First-principles data

Q: What does r2SCAN give for Li2HfO3 (C2/c)?
A: The electron effective mass at 30° from c* is 0.50 m_0, the electron mass parallel to the b-axis is 0.62 m_0 and the conduction-band effective mass at 30° from the a axis is 2.2 m_0.

Task: estimate the r2SCAN+rVV10 result for (XeF2)(N2O4) (P-1).
Answer: me* at 24° from [11−1] 1.1 m_0, me* at 16° from [1−10] 2.2 m_0 and electron effective mass along a direction 18° from [001] 4.1 m_0

Q: What does r2SCAN+rVV10 give for ordered MgTe0.5S0.5 (P3m1)?
A: The mn* parallel to the (001) plane is 0.30 m_0 and the c-axis electron effective mass is 0.24 m_0.

Task: estimate the r2SCAN result for YAg3S3 (R-3).
Answer: mn* parallel to the (001) plane 0.65 m_0 and c-axis electron effective mass 0.22 m_0

Task: estimate the r2SCAN result for Zr2ON2 (C2/m).
Answer: electron mass parallel to the b-axis 0.32 m_0, me* at 11° from [10−1] 0.65 m_0 and me* at 15° from [101] 1.7 m_0

Task: estimate the r2SCAN+rVV10 result for Gd3NpO4Br4 (Amm2).
Answer: conduction-band effective mass along a 3.5 m_0, electron mass parallel to the b-axis 3.8 m_0 and c-axis electron effective mass 11 m_0

Task: estimate the r2SCAN+U+rVV10 result for ZnV2Cl6 (C2/m).
Answer: electron mass parallel to the b-axis 0.52 m_0, conduction-band effective mass at 5° from the a axis 0.75 m_0 and electron effective mass at 5° from c* 0.78 m_0

Task: estimate the r2SCAN result for K3HoSi3O9 (Pmn21).
Answer: conduction-band effective mass along a 0.62 m_0, c-axis electron effective mass 0.62 m_0 and electron mass parallel to the b-axis 0.64 m_0

Q: What does r2SCAN give for Ba2BiIrO6 (P-1)?
A: The me* at 23° from b is 1.2 m_0, the electron effective mass along a direction 8° from [001] is 3.1 m_0 and the electron effective mass at 9° from the normal to the bc plane is 16 m_0.

Q: What does r2SCAN+rVV10 give for K2SeBr4 (I4/mmm)?
A: The mn* parallel to the (001) plane is 0.42 m_0 and the c-axis electron effective mass is 14 m_0.

Q: What does r2SCAN+rVV10 give for C7H6ClNO5 (P21)?
A: The c-axis electron effective mass is 4.0 m_0, the electron mass parallel to the b-axis is 4.4 m_0 and the effective electron mass along a* is 9.5 m_0.

Task: estimate the r2SCAN+rVV10 result for Ac2SnCl2 (P-3m1).
Answer: mn* parallel to the (001) plane 0.34 m_0 and c-axis electron effective mass 0.60 m_0

Task: estimate the r2SCAN+rVV10 result for Er2Te5O13 (P-1).
Answer: me* at 14° from [01−1] 0.85 m_0, me* at 17° from [110] 1.4 m_0 and me* at 24° from [1−1−1] 1.9 m_0

Q: What does r2SCAN+U give for V2SiO5 (Fddd)?
A: The conduction-band effective mass along a is 12 m_0, the electron mass parallel to the b-axis is 20 m_0 and the c-axis electron effective mass is 20 m_0.

Q: What does r2SCAN+rVV10 give for KMgInBr6 (P-31c)?
A: The mn* parallel to the (001) plane is 0.73 m_0 and the c-axis electron effective mass is 1.3 m_0.

Q: What does r2SCAN+rVV10 give for GaS (R-3m)?
A: The mn* parallel to the (001) plane is 0.56 m_0 and the c-axis electron effective mass is 0.45 m_0.

Q: What does r2SCAN give for SrIr2P2 (P3221)?
A: The mn* parallel to the (001) plane is 1.0 m_0 and the c-axis electron effective mass is 0.51 m_0.

Q: What does r2SCAN+U give for La2MnFeO6 (C2/m)?
A: The electron mass parallel to the b-axis is 1.1 m_0 and the c-axis electron effective mass is 1.8 m_0.

Q: What does r2SCAN+U give for CrVO3 (P1)?
A: The me* at 4° from [1−10] is 3.0 m_0 and the me* at 10° from [110] is 3.4 m_0.

Q: What does r2SCAN give for Ba2CuGaS4 (P21/m)?
A: The c-axis electron effective mass is 0.30 m_0, the effective electron mass along a* is 0.48 m_0 and the electron mass parallel to the b-axis is 0.77 m_0.

Q: What does r2SCAN give for MgSiF6 (P-31c)?
A: The mn* parallel to the (001) plane is 0.57 m_0 and the c-axis electron effective mass is 0.54 m_0.

Task: estimate the r2SCAN+rVV10 result for RbAg2CuSe2 (Pnnm).
Answer: c-axis electron effective mass 0.36 m_0, electron mass parallel to the b-axis 0.87 m_0 and conduction-band effective mass along a 2.8 m_0

Task: estimate the r2SCAN result for AlThSbO6 (P312).
Answer: mn* parallel to the (001) plane 0.72 m_0 and c-axis electron effective mass 0.61 m_0

Q: What does r2SCAN+rVV10 give for C15H10F2O (P-1)?
A: The me* at 4° from b is 1.7 m_0, the me* at 30° from [101] is 5.8 m_0 and the me* at 15° from [10−1] is 9.6 m_0.

Q: What does r2SCAN+rVV10 give for CsAgTcCl6 (P-31c)?
A: The mn* parallel to the (001) plane is 7.5 m_0.

Q: What does r2SCAN give for AuPO4 (I-4)?
A: The mn* parallel to the (001) plane is 3.4 m_0 and the c-axis electron effective mass is 5.2 m_0.

Task: estimate the r2SCAN+rVV10 result for monoclinic TiBr4.
Answer: electron mass parallel to the b-axis 8.6 m_0, conduction-band effective mass at 5° from the a axis 10 m_0 and electron effective mass at 5° from c* 39 m_0

Q: What does r2SCAN give for KBH4 (R-3m)?
A: The mn* parallel to the (001) plane is 0.63 m_0 and the c-axis electron effective mass is 0.62 m_0.

Task: estimate the r2SCAN result for W2O3(PO4)2 (P21/m).
Answer: electron mass parallel to the b-axis 3.7 m_0 and me* at 11° from [101] 26 m_0

Task: estimate the r2SCAN+rVV10 result for AsO2 (Pc).
Answer: electron effective mass at 9° from c* 1.0 m_0, electron mass parallel to the b-axis 1.3 m_0 and conduction-band effective mass at 9° from the a axis 2.0 m_0

Q: What does r2SCAN+rVV10 give for K2PuBr4Cl2 (C2/m)?
A: The electron effective mass along a direction 2° from [001] is 8.4 m_0 and the electron mass parallel to the b-axis is 48 m_0.

Task: estimate the r2SCAN+rVV10 result for C16H10N4 (C2).
Answer: electron effective mass at 19° from the normal to the bc plane 4.0 m_0, electron mass parallel to the b-axis 5.9 m_0 and electron effective mass along a direction 19° from [001] 15 m_0